According to r2SCAN+rVV10, K$_{2}$LiInBi$_{2}$ in Ibam has an rms displacement of K along the a axis at 298 K of 0.149 Å, a root-mean-square displacement of potassium atoms along b at 298 K of 0.166 Å, an rms thermal displacement of K atoms parallel to c at 298 K of 0.166 Å, an rms displacement of Li along the a axis at 298 K of 0.164 Å, a root-mean-square displacement of lithium atoms along b at 298 K of 0.169 Å and an rms thermal displacement of Li atoms parallel to c at 298 K of 0.169 Å.

At the r2SCAN level, Rh3PdB2 in Pm shows a ρλ product along the least favorable axis of 14.3 ×10⁻¹⁶ Ω m².

At the r2SCAN+rVV10 level, BaSn$_{3}$S$_{6}$ in P2$_{1}$/m shows a phonon free energy F$_{ph}$(50 K) of 32 meV atom⁻¹, a phonon free energy F$_{ph}$(100 K) of 27 meV atom⁻¹, a phonon free energy F$_{ph}$(200 K) of 7 meV atom⁻¹, a phonon free energy F$_{ph}$(298 K) of -23 meV atom⁻¹, a phonon free energy F$_{ph}$(600 K) of -159 meV atom⁻¹ and a phonon free energy F$_{ph}$(1000 K) of -399 meV atom⁻¹.

According to rVV10, Mo2ReS4Se2 in P3m1 has a DOS within ~0.2 eV of E$_{F}$ of 0.281 states/eV per atom.

According to r2SCAN, ordered In$_{0.25}$Ga$_{0.75}$P$_{0.75}$Sb$_{0.25}$ in P3m1 has an atomic volume of 23.7 A^3/atom.

According to r2SCAN+U+rVV10, RbPuVCl$_{6}$ in P$\bar{3}$1c has an electron eff. mass (ab plane) of 47 m_0.

According to r2SCAN+rVV10, C$_{18}$H$_{6}$Mn$_{3}$O$_{12}$ in P2$_{1}$/c has an n-type DOS effective mass of 3.9 m_0, a 300 K effective density of conduction-band states N$_{C}$ of 1.9e+20 per cm³, a splitting between the lowest CB and the next like-spin CB of 0.00 eV, a separation between the spin-up and spin-down conduction band minima of 0.10 eV, an effective hole mass for density of states calculations of 19 m_0 and a hole effective density of states (Nv) at 300 K of 2.1e+21 per cm³.

According to PET-OMat-S (machine-learned potential), Cu$_{2}$ZnSnS$_{2}$Te$_{2}$ in Fmm2 (under 2 GPa) has a lowest optical-branch frequency at the BZ center (negative for an imaginary mode) of 49.97 cm⁻¹.

According to r2SCAN, NbSb3(PO4)6 in R3 has an electron–LO-phonon coupling constant α$_{e}$ of 2.80, a binding energy of the electron polaron of 197 meV, an electron polaron effective mass of 1.3 m_0 and an average LO phonon energy of 68 meV.

At the r2SCAN level, MoMnFeAl in P4mm shows an atomic volume of 13.8 A^3/atom.

At the vdW-DF3-opt2 level, the (001) facet of MoRu$_{6}$Al$_{5}$ in Immm (19.0 Å thick layer) shows a DOS within ~0.2 eV of E$_{F}$ of 0.571 states/eV per atom.

At the r2SCAN level, a neutral missing Ga atom (V$_{Ga}$) in Y$_{3}$Rh$_{3}$Ga$_{8}$ in Immm (Wyckoff position 8l (0, 0.37, 0.33), in the Ga-rich limit) shows an unrelaxed E$_{form}$ of 1.80 eV and a total moment difference (final − initial) of 0.0 μ_B.

According to r2SCAN+rVV10, RbCuSe$_{4}$ in P2$_{1}$2$_{1}$2$_{1}$ has an energy above the convex hull of 0.0 meV atom⁻¹, a cohesive energy per atom of 3.12 eV atom⁻¹ and a density of 4.85 g/cc.

At the PBEsol level, V$_{3}$Ru in Cmcm (with the lattice vectors of Ti$_{3}$Ru) shows an electron-phonon interaction constant lambda of 0.319 and a mean free path l$_{e}$ of conduction electrons at 300 K of 7.407 nm.

According to PBEsol, TiIrAgCu in F$\bar{4}$3m has a DOS within ~0.2 eV of E$_{F}$ of 0.639 states/eV per atom and a mean magnitude of the group velocity on the Fermi surface of 4.109 10⁵ m/s.

According to r2SCAN, Y4N2Se2S in C2/m (at 600 K) has a lattice thermal conductivity along the a axis within a single 100 nm grain of 2.0 W/m·K, a lattice thermal conductivity κ$_{L}$ of an individual 100 nm crystallite along the b axis of 3.3 W/m·K and a c-axis lattice thermal conductivity of a single 100 nm grain of 1.9 W/m·K.

At the r2SCAN with HSE06 band edges level, Zr on Y's site in 2H-YCuO2 in P63/mmc shows a ZPL position for hole capture by a center of charge -1 of 2.60 eV, an E$_{rel}$ (h⁺ capture at q = -1) of 0.73 eV, an average phonon energy for hole capture in charge state -1 of 55 meV, a lower bound on the HR factor for hole capture at charge -1 of 13.4, a ΔE$_{b}$ (classical, nonradiative hole capture, q = -1) of 1.20 eV and an emission peak energy for radiative hole capture in charge state -1 of 1.87 eV.

According to r2SCAN, WRu$_{2}$Cu in Cmcm has a density of 13.69 g/cc, a ⟨d$_{NN}$⟩ of 2.591 Å, a unit cell dimension a of 5.788 Å, a b-axis length of 8.768 Å, a cell parameter along the c axis of 4.298 Å and a ⟨d⟩ from the Cu site to its 12 NNs of 2.691 Å.

According to r2SCAN, ordered MgSe$_{0.2}$S$_{0.8}$ in I4/mmm (T = 300 K) has a lattice thermal conductivity along the a axis within a single 100 nm grain of 5.6 W/m·K, a lattice thermal conductivity κ$_{L}$ of an individual 100 nm crystallite along the b axis of 5.6 W/m·K and a c-axis lattice thermal conductivity of a single 100 nm grain of 2.4 W/m·K.

At the Boltzmann equation in r2SCAN level, Mg7Cd3Se2S8 in P3m1 (temperature: 300) shows an average lattice thermal conductivity at 300 K from the Boltzmann transport equation with r2SCAN of 8.51 W/m·K, a smallest principal value of the lattice thermal conductivity tensor at 300 K calculated with the r²SCAN functional of 2.50 W/m·K, a κ$_{ph}$ anisotropy (most conductive over least conductive direction) at T = 300 K in r2SCAN of 4.6, a mean fractional phonon linewidth ⟨Γ/ω⟩ at T = 300 K from r²SCAN of 1.2 % and a relative coherence contribution to the lattice thermal conductivity at 300 K (BTE, r2SCAN) of 2.37 %.

According to r2SCAN+rVV10, a-InSnO$_{x}$ (In:Sn = 54:46) (remark: a learned potential made the glass) has a c$_{v}$ (harmonic, 100 K) of 0.161 J g⁻¹ K⁻¹, a c$_{v}$ (harmonic, 150 K) of 0.235 J g⁻¹ K⁻¹, a c$_{v}$ (harmonic, 200 K) of 0.292 J g⁻¹ K⁻¹, a c$_{v}$ (harmonic, 250 K) of 0.335 J g⁻¹ K⁻¹, a c$_{v}$ (harmonic, 300 K) of 0.365 J g⁻¹ K⁻¹ and a c$_{v}$ (harmonic, 400 K) of 0.404 J g⁻¹ K⁻¹.

At the LDA level, Ca$_{2}$H$_{2}$BrI in P4mm shows a lowest optical-branch frequency at the BZ center (negative for an imaginary mode) of 76.57 cm⁻¹, an average high-frequency dielectric constant of 4.789, an isotropically averaged refractive index n(λ → ∞) of 2.188 and a refractive index difference n$_{e}$ − n$_{o}$ of 0.002.

According to r2SCAN+rVV10, Ag2In2Te3S in C2 has a m$_{h}$* (9° from a) of 0.26 m_0, a b-axis hole mass m$_{h}$,b of 0.76 m_0 and a hole effective mass at 9° from the c* axis of 1.1 m_0.

According to HSE06+BSE, C$_{2}$H$_{4}$N$_{2}$O$_{2}$ in P2$_{1}$/c (under 3 GPa) has a lowest direct exciton binding energy of 1.472 eV and a refractive index n at 589 nm with electron-hole interaction of 1.874.

According to r2SCAN+rVV10, BiAlS$_{3}$ in Ama2 has a nearest-neighbour bond length d(Al–S) of 2.21 Å and a nearest-neighbour bond length d(Bi–S) of 2.70 Å.

At the r2SCAN+rVV10 level, SiNF in Pmn2$_{1}$ (T = 300 K) shows a median velocity of phonons carrying heat along the worst-conducting direction of 2.2 km/s and a median lifetime of phonons carrying heat along the worst-conducting direction of 24 ps.

At the r2SCAN level, ordered Cs$_{0.5}$Na$_{0.5}$NO$_{3}$ in C2/c shows an energy above the convex hull of 24 meV atom⁻¹, a cohesive energy per atom of 3.85 eV atom⁻¹ and a density of 2.91 g/cc.

According to HISS+SOC, Rb4TeSe in P4/mmm has a lowest optical-branch frequency at the BZ center (negative for an imaginary mode) of 47.48 cm⁻¹.

At the r2SCAN level, DyBi$_{2}$O$_{4}$Br in P4/mmm (T = 600 K) shows a lattice thermal conductivity κ$_{L}$ of 3.3 W/m·K, a lattice thermal conductivity κ$_{pure}$ of isotopically pure material of 3.3 W/m·K, a lattice thermal conductivity at a grain size of 100 nm of 2.7 W/m·K, a phononic thermal diffusivity of 1.4 mm²/s, a volumetric specific heat at constant volume of 2.28 MJ/(m³ K) and a heat-capacity-weighted phonon–phonon linewidth in per cent of frequency of 6.3.

At the r2SCAN+rVV10 level, AlGe$_{8}$Sb in R3m shows a bulk modulus B$_{0}$ of 67 GPa.

At the r2SCAN level, cubic trivanadium silicide (shear strain of +1.5% between the [110] and [001] directions) shows a ⟨d$_{NN}$⟩ of 2.409 Å, a shortest center-to-vertex distance in the Si coordination polyhedron of 2.617 Å and a longest Si–X distance (X = first-shell neighbor) of 2.618 Å.

According to HSE06, Sc$_{2}$RuIr in Fm$\bar{3}$m has a computed band-gap energy of 0.00 eV.